First-principles data

ScTi2W4C7 (R-3m) was studied in r2SCAN meta-GGA, where its formation energy per atom equals -0.50 eV/atom.
Within r²SCAN+rVV10, BiIrTh (#216) is found to have a formation energy per atom of -0.84 eV/atom.
C₂₂H₁₂MnO₈ (#2) was studied in r²SCAN+rVV10, where its minimum hydrogen–oxygen bond distance d_min equals 1.01 Å, its minimum hydrogen–carbon bond distance d_min equals 1.08 Å, its minimum carbon–oxygen bond distance d_min equals 1.24 Å, its first-neighbor distance r(C–C) equals 1.38 Å and its minimum manganese–oxygen bond distance d_min equals 2.15 Å.
Within r2SCAN meta-GGA, Sn₃Ni₂Y₃ (#63) is found to have an absorption cross section per unit volume of a small sphere in water from 400 to 700 nm of 16 μm²/μm³ and an absorption cross section per unit volume of a small sphere in water from 700 to 1350 nm of 6.4 μm²/μm³.
CrMo2Te6 (C2/m) was studied in r²SCAN+rVV10, where its unsigned quadrupole coupling constant (QCC) of Mo equals 4.51 MHz and its max. NQR freq. (Mo) equals 1.29 MHz.
Within r²SCAN+rVV10, BaAg2SnSe4 (Ama2) is found to have a zz component of the Ag electric-field-gradient tensor in its principal axis system of -6.15 ×10²¹ V/m², a quadrupole asymmetry parameter for silver of 0.83, a zz component of the Ba electric-field-gradient tensor in its principal axis system of 6.32 ×10²¹ V/m², a quadrupole asymmetry parameter for barium of 0.58, an unsigned quadrupole coupling constant (QCC) of Ba of 36.1 MHz and a max. NQR freq. (Ba) of 19.0 MHz.
Within r2SCAN meta-GGA, ZnMgO₂ (#166) (shear strain of +3.6% between the [0001] and [11-20] directions) is found to have a strain-induced change in total energy of 2.917 meV atom⁻¹ and a shearing stress (τ) of 2.749 GPa.
Within r2SCAN meta-GGA, AgAlSe₂O₆ (#33) is found to have an energy above the hull (EAH) of 0.0 meV atom⁻¹, an E_coh of 4.23 eV/atom and a volumetric mass density of 4.86 g cm⁻³.
Hole carriers in cuprous aluminum tetrachloride (CuAlCl₄) (#112) was studied in HSE06 with spin–orbit coupling (remark: The holes are so heavy that they may hop rather than move in bands, which the calculation assumes), where its Seebeck coefficient (1e+18 cm⁻³ doping, 900 K) equals 844 μV K⁻¹, its Seebeck coefficient (1e+19 cm⁻³ doping, 900 K) equals 646 μV K⁻¹, its Seebeck coefficient (1e+20 cm⁻³ doping, 900 K) equals 448 μV K⁻¹ and its Seebeck coefficient (1e+21 cm⁻³ doping, 900 K) equals 253 μV K⁻¹.
Within r²SCAN+U, 9R-cesium nickel fluoride is found to have a hole effective mass in the ab plane of 34 m_e.
Within HSE06 hybrid DFT, Na₅FrP₂ (#71) is found to have a calculated direct band gap of 0.50 eV, a calculated band gap including spin-orbit coupling of 0.49 eV and a calculated lowest direct energy gap with spin–orbit effects of 0.49 eV.
Within r2SCAN meta-GGA, CaSrBaSeO₆ (#216) is found to have a slope of Eg versus pressure of 66.2 meV/GPa, a calculated volume deformation potential of the band gap aV of -8.41 eV, a calculated dE_g^dir/d ln V of -8.41 eV and a bulk modulus of 127 GPa.